SrCo2Ge2 [I4/mmm, #139] by PBEsol+DMFT => electronic heat capacity coefficient γ 6.325 mJ/(mol K²)
Rb2CaH4 [I4/mmm] by r²SCAN => isochoric heat capacity (50 K) 44.8 J/(mol K), isochoric heat capacity (100 K) 67.9 J/(mol K), isochoric heat capacity (200 K) 99.4 J/(mol K), isochoric heat capacity (298 K) 121.1 J/(mol K), isochoric heat capacity (600 K) 153.3 J/(mol K), isochoric heat capacity (1000 K) 165.9 J/(mol K)
LiMgPtSn [F-43m, #216] by GGA-PBEsol => lowest optical phonon at the zone centre (negative if imaginary) 120.5 cm⁻¹, mean linear thermal expansion coefficient at 300 K 15.45 10⁻⁶/K, mean Grüneisen parameter at 300 K 1.955, heat capacity at constant pressure at 300 K 94.60 J/(mol K), entropy at 298.15 K 131.64 J/(mol K)
Ni4ZnAl [C2/m], (100) surface, 3.8 Å film by PBEsol+DMFT => electronic heat capacity coefficient γ 34.902 mJ/(mol K²)
Pd2AuAl [P4/mmm, #123] by r²SCAN => energy above hull 0.0 meV/atom, cohesive energy 4.44 eV/atom, states at Fermi level 0.30 per eV per atom, unenhanced Sommerfeld coefficient 2.88 mJ/(mol K²), density 11.99 g/cm³, formation energy with spin-orbit coupling -0.631 eV/atom
MoAgCl6 [R-3, #148], +1% uniaxial strain along [1-100] by PBEsol+DMFT => electronic heat capacity coefficient γ 40.992 mJ/(mol K²)
SiBaOxNy glass (Si:Ba = 81:19, O:N = 23:77) by r2SCAN+rVV10 (remark: a learned potential made the glass) => vibrational entropy at 300 K 1.71 k_B per atom, zero-point energy 99.4 meV/atom
La2Ir4SnSi3 [P-4m2, #115] by r²SCAN => energy above hull 58 meV/atom, cohesive energy 6.33 eV/atom, states at Fermi level 0.42 per eV per atom, unenhanced Sommerfeld coefficient 9.9 mJ/(mol K²), density 11.19 g/cm³, formation energy with spin-orbit coupling -0.959 eV/atom
LaTa2Fe3 [P4/mmm], (110) surface, 4.3 Å film by PBEsol+DMFT => electronic heat capacity coefficient γ 51.384 mJ/(mol K²)
TaNbN2 [P-62m, #189] by PBEsol+DMFT => electronic heat capacity coefficient γ 0.312 mJ/(mol K²)
Pd2Pt5P2 [P-1, #2] by r²SCAN => energy above hull 84 meV/atom, cohesive energy 5.12 eV/atom, states at Fermi level 0.48 per eV per atom, unenhanced Sommerfeld coefficient 10.17 mJ/(mol K²), density 15.15 g/cm³, formation energy with spin-orbit coupling -0.271 eV/atom
ScNi [Pm-3m] by PBEsol+DMFT => electronic heat capacity coefficient γ 3.458 mJ/(mol K²)